{"formula": "cubic NbBaS₃", "sg": "Pm3̄m", "xc": "DFT (r2SCAN)", "spin polarization at EF [%]": 4}
{"formula": "triclinic WYbBa₂O₆", "sg": "P1̄", "xc": "r2SCAN+U", "spin polarization at EF [%]": -100}
{"formula": "orthorhombic Pd₂CuF₁₁", "sg": "Ibam", "xc": "r2SCAN+rVV10", "spin polarization at EF [%]": 98}
{"formula": "triclinic CuBiAg₂F₈", "sg": "P1̄", "xc": "DFT (r2SCAN)", "spin polarization at EF [%]": 100}
{"formula": "hexagonal Mn₆CaAs₄", "sg": "P6̄m2", "xc": "DFT (r2SCAN)", "spin polarization at EF [%]": 100}